DFT results

r2SCAN meta-GGA predicts that Sn4CoMg in P4/mmm, tetragonal has an energy of formation of 0.06 eV per atom.

r2SCAN meta-GGA predicts that MoY2O5 in P-1, triclinic has an energy of formation of -3.24 eV per atom.